DFT results

rev-vdW-DF2 gives Cr$_3$Co$_4$Zn [R-3m, rhombohedral] a theoretical bandgap energy of 0.0 eV.